Computed values

DFT (r2SCAN) predicts that Ti₂InSb₃ (space group P4̄m2, no. 115) has an energy above hull of 164 meV/atom, a cohesive energy of 3.53 eV/atom, a states at Fermi level of 0.26 per eV per atom, an unenhanced Sommerfeld coefficient of 3.72 mJ/(mol K²), a density of 7.26 g/cm³ and a formation energy with spin-orbit coupling of -0.299 eV/atom.
DFT (r2SCAN) predicts that ScHf₃ (space group Pmm2, no. 25) has an energy above hull of 9 meV/atom, a cohesive energy of 5.77 eV/atom, a states at Fermi level of 0.65 per eV per atom, an unenhanced Sommerfeld coefficient of 6.16 mJ/(mol K²), a density of 10.63 g/cm³ and a formation energy with spin-orbit coupling of 0.001 eV/atom.
DFT (r2SCAN) predicts that IrCu5Al6 (space group Immm) has an energy above hull of 40 meV/atom, a cohesive energy of 4.38 eV/atom, a states at Fermi level of 0.18 per eV per atom, an unenhanced Sommerfeld coefficient of 5.2 mJ/(mol K²), a density of 7.15 g/cm³ and a formation energy with spin-orbit coupling of -0.360 eV/atom.
DFT (r2SCAN) gives orthorhombic Ni₃Sn₂ an energy above hull of 0.0 meV/atom, a cohesive energy of 4.31 eV/atom, a states at Fermi level of 0.58 per eV per atom, an unenhanced Sommerfeld coefficient of 6.90 mJ/(mol K²), a density of 9.25 g/cm³ and a formation energy with spin-orbit coupling of -0.213 eV/atom. In the lab, Ni3Sn2 (γ) shows a formation enthalpy of -192.3 kJ/mol.
DFT (r2SCAN) gives BaIrIn₂ (space group Cmcm, no. 63) an isochoric heat capacity (50 K) of 55.2 J/(mol K), an isochoric heat capacity (100 K) of 84.0 J/(mol K), an isochoric heat capacity (200 K) of 95.2 J/(mol K), an isochoric heat capacity (298 K) of 97.6 J/(mol K), an isochoric heat capacity (600 K) of 99.2 J/(mol K) and an isochoric heat capacity (1000 K) of 99.6 J/(mol K).
r2SCAN+rVV10 gives TlCu(SeO₄)(OH) (space group P2₁/m, no. 11) a vibrational entropy (50 K) of 37.8 J/(mol K), a vibrational entropy (100 K) of 85.5 J/(mol K), a vibrational entropy (200 K) of 162.0 J/(mol K), a vibrational entropy (298 K) of 221.4 J/(mol K), a vibrational entropy (600 K) of 347.4 J/(mol K) and a vibrational entropy (1000 K) of 451.8 J/(mol K).
DFT (r2SCAN) gives Mg₅Ga₆ (space group P6₃/mcm, no. 193) an energy above hull of 68 meV/atom, a cohesive energy of 2.42 eV/atom, a states at Fermi level of 0.36 per eV per atom, an unenhanced Sommerfeld coefficient of 9.2 mJ/(mol K²) and a density of 4.22 g/cm³.
DFT (r2SCAN) predicts that Mg2HfTi (space group R3m) has an energy above hull of 84 meV/atom, a cohesive energy of 3.54 eV/atom, a states at Fermi level of 0.49 per eV per atom, an unenhanced Sommerfeld coefficient of 4.60 mJ/(mol K²), a density of 5.41 g/cm³ and a formation energy with spin-orbit coupling of 0.074 eV/atom.
DFT (r2SCAN) gives Ag₈Au₃ (space group C2/m, no. 12) an energy above hull of 1 meV/atom, a cohesive energy of 3.08 eV/atom, a states at Fermi level of 0.26 per eV per atom, an unenhanced Sommerfeld coefficient of 6.8 mJ/(mol K²), a density of 12.66 g/cm³ and a formation energy with spin-orbit coupling of -0.058 eV/atom.
PBEsol+DMFT predicts that TiFe₄Ir (space group F4̄3m, no. 216) (+2.4% uniaxial strain along [001]) has an electronic heat capacity coefficient γ of 116.70 mJ/(mol K²).
DFT (r2SCAN) predicts that CrAu₁₄Sb (space group Amm2, no. 38) has an energy above hull of 51 meV/atom, a cohesive energy of 3.35 eV/atom, a states at Fermi level of 0.29 per eV per atom, an unenhanced Sommerfeld coefficient of 10.9 mJ/(mol K²), a density of 17.05 g/cm³ and a formation energy with spin-orbit coupling of 0.023 eV/atom.
PBEsol+DMFT gives CrP₂ (space group C2/m, no. 12) an electronic heat capacity coefficient γ of 2.148 mJ/(mol K²).